[DFT (PBEsol)] Cd4HgS2Se3 [Cm, #8]: unit cell volume = 539.5 Å³, number of formula units Z = 2, volume per atom = 26.98 Å³
[DFT (r2SCAN)] Fe2Pu3N6 [I4/mmm, #139]: unit cell volume = 259.4 Å³, number of formula units Z = 2